Simulation summary

| Compound | Symmetry | Case | Functional | RPBE adsorption energy of N [eV] |
|---|---|---|---|---|
| (10$\bar{1}$4) CePaC$_2$ surface | R$\bar{3}$m, No. 166 | - | RPBE | -1.51 |
| Hf2Cu2Ga3 | Cmmm | (010) surface | RPBE | -1.33 |